Simulation summary

At the r²SCAN level, α-Ti (space group P63/mmc) shows a volume of the conventional unit cell of 34.59 Å³ and a number of atoms in the cell of 2.
According to mBEEF, orthorhombic Hg2SeTe (space group Pmn2_1) has a conventional cell volume of 256.9 Å³ and a number of formula units Z of 2.